Na2AgSnCl8 (P-1, #2) by r2SCAN+rVV10 -> distance to the next valence band of its spin 0.32 eV